Calculated properties

We ran r2SCAN+U on SrCrVO5 (space group C2/c) (at 300 K) and found that its cubic forces at classical thermal displacements percent of harmonic is 15, its four phonon percent of heat carrying phonons scattering is 7 and its tunnelling percent of conductivity is 9. We ran PBEsol on rhombohedral Cs3K2AuSb2 (space group No. 166) ((0001) plane strained biaxially by -1.2%) and found that its lowest optical phonon at the zone centre (negative if imaginary) is 37.06 cm⁻¹, its mean electronic relative permittivity is 7.444 and its long-wavelength refractive index (mean over directions) is 2.728. When cubic ordered Zr0.75Ti0.25O2 (space group No. 215) is calculated with HSE06+BSE, the binding energy of the lowest direct exciton is 0.572 eV, the energy of the lowest bright exciton is 4.658 eV and the refractive index at 589 nm with excitons is 2.355. In experiments on Al2O3 (R-3c), the electronic permittivity is 3.1 (single crystal, 300 K). When α-aluminum(III) oxide is calculated with r2SCANh, the electronic permittivity is 2.99.